Simulation summary

| formula | space group | system | method | remark | result |
|---|---|---|---|---|---|
| BaAg2MgV2O8 | P-3 | F on O's site, site 2d at 1/3 2/3 0.98, in equilibrium with the phases into which the crystal would decompose | r2SCAN with HSE06 band edges | further charges may be stable | formation energy with Fermi level at valence band top (charge 0) 2.00 eV |
| CaRuPtSi2 | I-4m2 | - | HSE06 | - | elastic constant C33 215.4 GPa; elastic constant C44 82.00 GPa; Poisson's ratio (Hill average) 0.228; longitudinal speed of sound in a polycrystal 5.829 km/s; transverse speed of sound in a polycrystal 3.460 km/s; elastic Debye temperature 446.0 K |
| CrTa18Nb4WS16 | Pm | - | r2SCAN+rVV10 | the magnetic order is undecided | largest atomic moment 2.20 μB; magnetisation 0.03 T; size of the spin polarisation at Fermi level 74 %; lead of parallel spins over the best other order 0.0 meV per magnetic atom |
| Tl2SBr6 | Fm-3m | - | PET-OMAD-S (machine-learned potential) | - | shear modulus (Hill average) 9.42 GPa; Young's modulus (Hill average) 24.52 GPa; elastic constant C11 29.22 GPa; elastic constant C12 16.30 GPa; elastic constant C44 12.13 GPa; highest zone-centre vibration of the computed cell 302.1 cm⁻¹ |
| Cr2Rh3Zn | P4/mmm | (110) surface, 8.5 Å film | r²SCAN | doubtful | surface energy 1.92 J/m² |
| SrIn2PaI8 | P2/m | - | r2SCAN+rVV10 | - | largest spin moment within a sphere 1.04 μB |
| ScTi2W2MoC6 | R3m | - | r²SCAN | - | Young's modulus 504 GPa |
| AlGaS2Se | Cm | under biaxial strain of +0.5% in the (100) plane | PBEsol | - | lowest optical phonon at the zone centre (negative if imaginary) 83.69 cm⁻¹; mean electronic relative permittivity 6.086; long-wavelength refractive index (mean over directions) 2.467 |
| AlSiO4H | P21/c | calculated at 300 K | r²SCAN | - | frequency below which heat is carried in 100 nm grains (50%) 173 cm-1; frequency below which heat is carried in 100 nm grains (90%) 411 cm-1 |
| In2Ag4Mg3 | P-3m1 | - | r²SCAN | - | permittivity at 633 nm (ε1) -6.8; permittivity at 633 nm (ε2) 32 |
| IrIBr6 | C2/m | - | r2SCAN+rVV10 | - | plasma frequency 1.77 eV; rms Fermi velocity 2.47 ×10⁵ m/s; resistivity times mean free path 41.4 ×10⁻¹⁶ Ω m²; lowest plasma frequency 1.06 eV; highest plasma frequency 2.09 eV; resistivity times mean free path along best axis 31.1 ×10⁻¹⁶ Ω m² |
| Ca(NH3)2(BH4)2 (calcium borohydride diammoniate) | Pbcn | - | r2SCAN+rVV10 | - | field gradient Vzz (Ca) -3.98 ×10²¹ V/m²; field gradient's asymmetry (Ca) 0.32; quadrupole coupling size (Ca) 3.93 MHz; highest NQR line (Ca) 0.833 MHz; field gradient Vzz (B) -0.131 ×10²¹ V/m²; field gradient's asymmetry (B) 0.88 |